Simulation summary

formula; symmetry; method; remark; result
Fe3CrTe4; P-43m; LDA; another spin order may be lower; net magnetic moment 7.03 μB/formula unit
GeS3; P1; r2SCAN+rVV10; -; total spin moment 0.00 μB per formula unit
ZrCu; Pm-3m; revPBE; doubtful; net magnetic moment per f.u. 0.40 μB
TiMn2Co4Sb3; P42/nmc; r²SCAN; the magnetic order is undecided; net magnetic moment 9.32 μB per formula unit
Ni3Pt5Fe2; C2/m; PBEsol; another spin order may be lower; total magnetic moment per formula unit 9.67 μB
HoO2H; Pmn21; r2SCAN+rVV10; 4f moments left out; total magnetic moment per formula unit 0.00 μB
GaMg3N; Pm-3m; r²SCAN; -; magnetic moment per formula unit 0.00 μB
CoMn4Li7O12; C2; LDA; not the ground state; net magnetic moment 13.24 μB/formula unit
CoSeO3·H2O; P21; r2SCAN+U; -; magnetic moment 0.00 μB per formula unit
Be4MoMg; F-43m; r²SCAN; -; total magnetic moment per formula unit 0.00 μB
PtO5Se; I-4; r2SCAN+rVV10; the magnetic order is undecided; total magnetic moment 0.00 μB per formula unit
CoRe; P-6m2; r²SCAN; -; net magnetic moment 0.00 μB per formula unit
NiMn2W; P4/mmm; PBEsol; another spin order may be lower; total spin moment 1.43 μB per formula unit
VFePd3Ni3; P-4m2; rSCAN; another spin order may be lower; net magnetic moment per f.u. 6.45 μB
Ir3Ho2Nd2; R-3m; r²SCAN; 4f moments left out; magnetic moment 0.00 μB/formula unit
FeCuRb2Cl6; Fm-3m; r2SCAN+U; -; total spin moment per formula unit 0.00 μB
ScCuFe2S4; P4/mmm; PBE; another spin order may be lower; net magnetic moment per f.u. 4.13 μB
AlFe2B2 MAB phase; -; r²SCAN; -; total spin moment 2.99 μB/formula unit
AgY4La; P4/mmm; r²SCAN; -; magnetic moment 0.00 μB per formula unit
FeNiSr3O7; I4mm; r²SCAN; the magnetic order is undecided; magnetic moment 3.99 μB per formula unit
AlLaGe; I41md; r²SCAN; -; net moment per formula unit 0.00 μB
Sc4Ge7Cl; Cmcm; PBEsol; -; net magnetic moment 0.00 μB/formula unit
Al2Th2C3; Pnnm; r2SCAN+rVV10; -; magnetic moment 0.00 μB/formula unit
InBiMnTe4; R3m; LDA; another spin order may be lower; net magnetic moment per f.u. 4.64 μB